Simulation summary

[DFT (r2SCAN)] lithium copper fluoride LiCuF₄ in P2₁2₁2: conventional cell volume = 121.3 Å³, number of formula units Z = 2, volume per atom = 10.11 Å³
[DFT (r2SCAN)] ZrW₂O₈ (zirconium tungstate) in C2/c: cell volume (44 atoms) = 569.8 Å³
[DFT (PBEsol)] Mg-Pd-Bi compound MgPdBi in F4̄3m: cell volume = 265.9 Å³, number of atoms in the cell = 12, volume per atom = 22.16 Å³
[DFT-LDA] tantalum niobium carbide TaNbC₂ in P6̄m2: unit-cell volume = 50.93 Å³, number of formula units Z = 1
[DFT (r2SCAN)] magnesium lanthanum nickel antimonide MgLaNi₂Sb₂ in P3̄m1: unit cell volume = 121.4 Å³, number of formula units Z = 1
[r2SCAN+rVV10] Tl₃TaSe₂S₂ in P4̄2₁m: cell volume V = 469.6 Å³, number of formula units Z = 2, volume per atom = 29.35 Å³
[PET-MAD-S 1.6 (machine-learned potential)] Ir2PtCu2Al3 in Cmm2: unit-cell volume (Z = 2) = 217.9 Å³, volume per atom = 13.62 Å³
[DFT (r2SCAN)] Hf₃N₂O₃ in Cmcm: unit cell volume (Z = 4) = 446.4 Å³
[PBE+D3(BJ)] In₆Se₅S in Cm: volume of the conventional unit cell = 691.5 Å³, number of atoms in the cell = 24
[SevenNet-l3i5 (machine-learned potential)] MnVAsP in P3m1: cell volume V = 57.29 Å³, number of atoms in the cell = 4
[DFT (PBEsol)] CsCeS2 in R-3m: cell volume V (hexagonal axes) = 360.2 Å³, number of formula units Z = 3, volume per atom = 30.02 Å³
[MS-PBEl] radium bismuth oxide RaBi₂O₆ in P3̄1m: cell volume V (Z = 1) = 168.2 Å³